Calculated properties

ZrSi2 (space group Cmcm), (131) surface by DFT-r2SCAN -> electron work function 4.26 eV [lab value: ZrSi2 (Cmcm): work function 3.8 eV (298 K)]
Ba2MnSi2O7 (space group P42/mnm) by r²SCAN+U -> effective mass of electrons in the (001) plane 0.47 m₀, electron mass parallel to the c-axis 0.60 m₀
K3CePu2O9 (space group Cm) by DFT-HSE06 -> calculated bandgap energy 2.16 eV
BaAgAsO4 (space group P-42c) by DFT-HSE06 -> calculated minimum direct energy gap 3.744 eV, median of the optical transition energies 11.08 eV
LiAg2AlF6 (space group Fm-3m) by DFT-r2SCAN -> ΔE_hull 0.0 meV atom⁻¹, cohesive energy of the solid 4.30 eV per atom, density ρ 5.45 g/cc
Rb6AgF12 (space group R-3) by DFT-r2SCAN -> NN F–F separation 1.97 angstrom, shortest Ag–F bond length 2.09 angstrom, shortest Rb–F bond length 2.76 angstrom
CaScAs (space group P4/nmm) by MACE-MPA-0 (machine-learned potential) (remark: without LO-TO splitting) -> highest Γ-point phonon frequency 254 cm-1
Sc3IrZn8 (space group R3m) by DFT-r2SCAN -> bulk modulus B_0 106 GPa
Y2ZnGa (space group P4/mmm) by DFT-r2SCAN -> EFG V_zz (Ga) 1.30 ×10²¹ V/m², EFG asymmetry parameter η at the Ga site 0.00, absolute value of the nuclear quadrupole coupling constant of gallium 5.37 MHz, highest zero-field quadrupole resonance frequency of the Ga nuclei 2.69 MHz
Sr2Mn2OTe2F2 (space group I4/mmm) by SevenNet-l3i5 (machine-learned potential) -> lowest zone-centre optic mode frequency (negative when imaginary) 64.23 cm-1
Sr2MgAu2 (space group C2/m) by DFT-r2SCAN -> C44 19.5 GPa, C55 20.1 GPa, C66 24.6 GPa, C15 -3.5 GPa, C25 -0.2 GPa, C35 -5.1 GPa
Ra2YIrO6 (space group Fm-3m) by DFT-r2SCAN -> average Bader volume of Ra 24.8 Å³, average Bader volume of Y 11.9 Å³, average Bader volume of Ir 11.2 Å³, average Bader volume of O 13.0 Å³
K3SbTe3 (space group P213) by r²SCAN+rVV10 shifted to the HSE06 gap -> RI (long-wavelength limit) 2.33, ion-clamped dielectric constant 5.45, refractive index at 589 nm 2.68, direct optical absorption onset E_onset at 1 μm⁻¹ 2.41 eV, calculated absorption onset energy minus bandgap 0.01 eV, direct optical absorption onset E_onset at 10 μm⁻¹ 2.48 eV
KSrBi (space group Pnma) by r²SCAN+rVV10 -> electron density-of-states effective mass 0.16 m₀, electron effective density of states (Nc) at 300 K 1.6e+18 cm^-3, splitting between the lowest and second-lowest conduction bands 0.87 eV, valence-band hole effective mass 2.4 m₀, valence-band density-of-states effective mass 5.9 m₀, VB effective density of states at 300 K 3.6e+20 cm^-3
Ho3Co2Ge3 (space group Cmcm) by DFT-r2SCAN -> average Bader volume of Ho 16.6 Å³, average Bader volume of Co 16.2 Å³, average Bader volume of Ge 22.3 Å³
Ba3Al(BO3)3 (space group R-3), silicon at the aluminum position, site 3b at 0 0 0.5, in the growth that favours it most by r²SCAN with HSE06 band edges -> formation energy in the +1 charge state with the Fermi level at the valence band maximum -2.15 eV, formation energy in the -1 charge state with the Fermi level at the valence band maximum 8.92 eV